We ran DFT (r2SCAN) on hexagonal Zr$_2$CO (P6$_3$/mmc, No. 194) and found that its mean atomic volume is 13 Å³/atom. When triclinic SnTiNb$_2$S$_8$ (P$\bar{1}$, No. 2) is calculated with HSE06+D3(BJ), the mean atomic volume is 19 Å³/atom. When cubic Co$_3$Cu$_4$YO$_{12}$ (Im$\bar{3}$, No. 204) is calculated with r2SCAN+U, the mean atomic volume is 10 Å³/atom. When cubic VMnCs$_2$Br$_6$ (Fm$\bar{3}$m, No. 225) is calculated with r2SCAN+U+rVV10, the mean atomic volume is 31 Å³/atom. We ran PET-MAD-S 1.6+D3(BJ) (machine-learned potential) on tetragonal Cu$_2$SrTe$_2$ (I4/mmm, No. 139) (ε_[100] = +1.2%, uniaxial) and found that its mean atomic volume is 24 Å³/atom. We ran hybrid DFT (HSE06) on orthorhombic NiCo$_2$Mo (Fmmm, No. 69) and found that its mean atomic volume is 11 Å³/atom. When tetragonal Cu$_2$Pt$_5$Pd (I4/mmm, No. 139) is calculated with DFT (PBEsol), the mean atomic volume is 14 Å³/atom. When orthorhombic CuBSeS (I2$_1$2$_1$2$_1$, No. 24) is calculated with DFT (r2SCAN), the mean atomic volume is 15 Å³/atom.